Calculations on Ag₄PbSnTe₄ (P-3m1) with HSEsol yield a unit cell volume (Z = 1) of 270.6 Å³ and a volume per atom of 27.06 Å³. With DFT-LDA, we obtain for zinc sulfide (ZnS) (R3m) a unit cell volume (hexagonal axes, Z = 12) of 445.4 Å³. With GGA-PBEsol, we obtain for Ba₂AgO₆I (Fm-3m) a unit cell volume of 596.5 Å³, a number of formula units Z of 4 and a volume per atom of 14.91 Å³. Calculations on Sc₄ZrHg (P4/mmm) with r²SCAN yield a unit cell volume (Z = 1) of 140.7 Å³ and a volume per atom of 23.46 Å³. Calculations on α-GeSe (Pnma) with r2SCAN+rVV10 yield a unit cell volume of 189.2 Å³, a number of atoms in the cell of 8 and a volume per atom of 23.65 Å³. Calculations on LaMg₅Sb₉Se₉S₁₁ (P1) with r²SCAN yield a unit cell volume of 963.9 Å³ and a number of atoms in the cell of 35. Calculations on Mg₅CdSe₆ (Cm) with GGA-PBEsol yield a unit cell volume (Z = 2) of 635.1 Å³. Calculations on Sr₂UP₂O₁₀ (C2/m) with r²SCAN yield a unit cell volume (30 atoms) of 422.1 Å³. Calculations on In₄As₃S (I-42m) with r2SCAN+rVV10 yield a unit cell volume of 458.1 Å³ and a number of atoms in the cell of 16. Calculations on Nb₂In₂C (P-3m1) with r²SCAN yield a unit cell volume (5 atoms) of 87.60 Å³. Calculations on ZrPdAl (Amm2) with GGA-PBEsol yield a unit cell volume of 404.2 Å³ and a number of atoms in the cell of 24. Calculations on Ba₂FeOsO₆ (P6₃mc) with r²SCAN yield a unit cell volume of 274.6 Å³ and a number of atoms in the cell of 20. With GGA-PBE, we obtain for RuIr (P-6m2) a unit cell volume of 28.18 Å³ and a number of atoms in the cell of 2. Calculations on SrAl2O4 (P6322) with r2SCAN+U yield a unit cell volume (Z = 2) of 195.6 Å³ and a volume per atom of 13.97 Å³. Calculations on SrSn2Se3 (P-3m1) with r2SCAN+rVV10 yield a unit cell volume (Z = 1) of 170.3 Å³. With HSE, we obtain for Sc₂NbZn (P4/mmm) a unit cell volume of 79.02 Å³ and a number of atoms in the cell of 4. Calculations on gamma-indium monoselenide with LAK yield a unit cell volume (hexagonal axes) of 384.1 Å³ and a number of formula units Z of 6. Calculations on Au₁₂In₅Ga₂ (C2/m) with r²SCAN yield a unit cell volume (38 atoms) of 743.3 Å³. Calculations on Ba₅Sb₄ (Cmce) with r²SCAN yield a unit cell volume of 1499 Å³ and a number of atoms in the cell of 36. With GGA-PBEsol, we obtain for L13 Pt₃Cu a unit cell volume of 113.8 Å³ and a number of formula units Z of 2. With PET-OMat-S (machine-learned potential), we obtain for GeSi3 (P2/m) a unit cell volume of 169.1 Å³ and a number of formula units Z of 2. With r²SCAN, we obtain for tetragonal dysprosium niobate a unit cell volume (24 atoms) of 295.9 Å³. Calculations on MgFeIr₂ (Fm-3m) with PET-OMat-S (machine-learned potential) yield a unit cell volume of 227.4 Å³ and a number of atoms in the cell of 16. With r²SCAN, we obtain for Li2Sr6SbAsO12 (R-3) a unit cell volume (hexagonal axes) of 894.6 Å³ and a number of atoms in the cell of 66. With r2SCAN+rVV10, we obtain for MoVP₂F₂ (P-6m2) a unit cell volume (Z = 1) of 83.93 Å³. Calculations on In₃Al₃Sb₂PAs₃ (P31m) with SevenNet-0 (machine-learned potential) yield a unit cell volume of 336.4 Å³ and a number of atoms in the cell of 12. Calculations on Bi₂Ga₄O₉ (Pbam) with r²SCAN yield a unit cell volume (30 atoms) of 390.9 Å³. With r²SCAN, we obtain for Zr₃Si₅C₈ (P3m1) a unit cell volume (Z = 1) of 201.2 Å³. Calculations on Pd₂CuAl (P4/mmm) with GGA-PBEsol yield a unit cell volume (4 atoms) of 53.63 Å³. With PET-OMat-S (machine-learned potential), we obtain for Co2Pd2Fe3 (I4mm) (remark: doubtful: it relaxed to a cell whose proportions differ from the given one's by over 8%) a unit cell volume (14 atoms) of 179.1 Å³. Calculations on CaGe₃Se₄ (Pm) with r2SCAN+rVV10 yield a unit cell volume of 193.0 Å³ and a number of formula units Z of 1. Calculations on Al2In2Sb3N (Cmm2) with TPSS yield a unit cell volume (Z = 2) of 416.7 Å³ and a volume per atom of 26.04 Å³.